RuTc (#187); the RPA on formation and cohesion (on r2SCAN's orbitals); formation energy from exact exchange plus RPA correlation (EXX+RPA): -0.07 eV per atom; RPA cohesive energy: 6.82 eV per atom